Simulation summary

r2SCAN+SOC run on stannite Cu2HgGeS4 in I-42m, no. 121, conduction electrons (remark: The undoped crystal's own electrons and holes change the coefficient by 10 μV/K or more up to 10¹⁸ per cm³ at 600 K and up to 10¹⁹ at 900 K, and the second set's often at heavier doping and lower temperature too. Those values hang on the gap, and on giving electrons and holes the same relaxation time. r2SCAN usually makes a gap too narrow. HSE06 gives these bands a gap of 1.09 eV) finished: Seebeck coefficient (1e+18 cm⁻³ doping, 900 K) = -126 μV/K, Seebeck coefficient (1e+19 cm⁻³ doping, 900 K) = -158 μV/K, Seebeck coefficient (1e+20 cm⁻³ doping, 900 K) = -112 μV/K
DFT-r2SCAN run on molybdenum chromium phosphide (MoCrP2) in Imm2, no. 44 finished: ⟨q_Bader⟩(Mo) = 0.79 e, ⟨q_Bader⟩(Cr) = 0.94 e, ⟨q_Bader⟩(P) = -0.87 e
DFT-r2SCAN run on Mg3Cu4Al2 intermetallic in C2/m, no. 12 finished: electric field gradient (EFG) Vzz at aluminum nuclei = 4.41 ×10²¹ V/m², EFG asymmetry parameter η at the Al site = 0.30, Al quadrupolar coupling constant CQ (absolute value) = 15.6 MHz, highest Al NQR frequency = 4.61 MHz
DFT-r2SCAN run on Al5O6(BO3) in Cmc2_1, no. 36 finished: lattice thermal conductivity along the a axis at 300 K from the Boltzmann transport equation with r2SCAN = 11.60 W/(m K), phonon thermal conductivity along b at 300 K from r²SCAN Boltzmann transport calculations = 6.85 W/(m K), lattice thermal conductivity along the c axis at 300 K (BTE, r2SCAN) = 9.26 W/(m K), κ-weighted median phonon MFP (r2SCAN, BTE, 300 K) = 72.5 nm, direction-averaged phonon thermal conductivity of the isotopically pure crystal at 300 K from the Boltzmann transport equation with r2SCAN = 9.26 W/(m K), four-phonon contribution to the total scattering rate of heat-carrying phonons at 300 K (BTE, r2SCAN) = 11.0 %; vs experimental value: thermal conductivity = 4.96 W/(m K) (ceramic, 298 K, 99% dense)